With DFT-PBEsol, we obtain for a (110)-oriented surface of Ni3Fe2Mn5 (space group No. 65) (6.9 Å film) (remark: doubtful) a mean distance to the nearest neighbour of 2.343 Å, a distance between the film's outermost nuclei of 6.453 Å and a shortest distance between two atoms of 2.177 Å.
Calculations on RuPu (space group No. 221) (+2.4% uniaxial strain along [110], other dimensions held) with DFT-PBEsol (remark: doubtful) yield a mean distance to the nearest neighbour of 2.877 Å, a shortest distance from Pu to its first shell of neighbours of 2.877 Å and a longest distance from Pu to its first shell of neighbours of 2.923 Å.